Calculated properties

Within PET-OMat-S (machine-learned potential), FeN$_{4}$ (P-1, No. 2) ((001) in-plane biaxial strain of -1%) is found to have a lowest ω$_{opt}$(Γ) (< 0 if imaginary) of 351.7 cm⁻¹.

Within HSE06, AgZn5 (Cmmm) is found to have a lowest ω$_{opt}$(Γ) (< 0 if imaginary) of 82.05 cm⁻¹.

Within PBEsol, AgGa$_{4}$AlSe$_{8}$ (P-42m, No. 111) is found to have a lowest ω$_{opt}$(Γ) (< 0 if imaginary) of 40.45 cm⁻¹.

Within r2SCAN, GaB$_{3}$As$_{3}$Sb (P3m1, No. 156) is found to have a lowest ω$_{opt}$(Γ) (< 0 if imaginary) of 65.67 cm⁻¹.

Within PET-OMat-S (machine-learned potential), Hf$_{2}$ZrCo$_{9}$ (R-3m, No. 166) is found to have a lowest ω$_{opt}$(Γ) (< 0 if imaginary) of 72.28 cm⁻¹.

CuNb$_{2}$Sb$_{3}$ (P-4m2, No. 115) (+1.5% [001] uniaxial strain) was studied in HSE06, where its lowest ω$_{opt}$(Γ) (< 0 if imaginary) equals 92.74 cm⁻¹.

FeNiAl$_{2}$ (P4/mmm, No. 123) was studied in PBEsol, where its lowest ω$_{opt}$(Γ) (< 0 if imaginary) equals 199.5 cm⁻¹.

CO2 (C2221) was studied in PBEsol, where its lowest ω$_{opt}$(Γ) (< 0 if imaginary) equals -114.8 cm⁻¹, its average ε$_{∞}$ equals 3.232 and its directionally averaged long-wavelength refractive index equals 1.798. When CO2 (solid, Pa-3) is measured, the refractive index is 1.41 (at 589 nm).

CdIn$_{4}$P$_{4}$S (R3m, No. 160) was studied in PBEsol, where its lowest ω$_{opt}$(Γ) (< 0 if imaginary) equals 35.67 cm⁻¹.

Cu$_{2}$ZnCl$_{4}$ (I-42m, No. 121) was studied in GFN1-xTB (tight binding), where its lowest ω$_{opt}$(Γ) (< 0 if imaginary) equals 69.17 cm⁻¹.

Within rev-vdW-DF2, YIrSi$_{3}$ (I4mm, No. 107) is found to have a lowest ω$_{opt}$(Γ) (< 0 if imaginary) of 107.9 cm⁻¹.

Within PET-OMat-S (machine-learned potential), ordered Ti$_{2}$Ge$_{0.5}$Si$_{0.5}$C (P-6m2, No. 187) is found to have a lowest ω$_{opt}$(Γ) (< 0 if imaginary) of 111.1 cm⁻¹.

chalcostibite CuSbS2 (Pnma) was studied in PET-OMat-S+D3(BJ) (machine-learned potential), where its lowest ω$_{opt}$(Γ) (< 0 if imaginary) equals 29.94 cm⁻¹.

ordered In$_{0.75}$Al$_{0.25}$Sb (Pm, No. 6) was studied in PBEsol, where its lowest ω$_{opt}$(Γ) (< 0 if imaginary) equals 28.51 cm⁻¹.

Within HISS, alpha-Ti ((10-10) in-plane biaxial strain of +2.4%, no out-of-plane cell relaxation) is found to have a lowest ω$_{opt}$(Γ) (< 0 if imaginary) of -101.9 cm⁻¹.

LaCuSe$_{2}$ (R-3m, No. 166) was studied in optPBE-vdW, where its lowest ω$_{opt}$(Γ) (< 0 if imaginary) equals 54.15 cm⁻¹.